DFT (r2SCAN) gives a neutral Hg vacancy in stannite Cu2HgGeS4 [I-42m] (Hg-rich) a formation enthalpy of 0.70 eV. DFT (r2SCAN) predicts that the neutral Va(Hg) defect in Cs2HgF4 [No. 139] (Hg-rich limit) has a formation enthalpy of 4.11 eV. DFT (r2SCAN) gives the neutral Va(O) defect in tetragonal barium tungstate (O-rich limit) a formation enthalpy of 5.53 eV. optB88-vdW predicts that the neutral Va(Sn) defect in Rh6SnSb [No. 225] (32-atom supercell, referenced to the pure elements) (remark: doubtful: it includes the strain energy of another functional's geometry) has a formation enthalpy of 2.51 eV.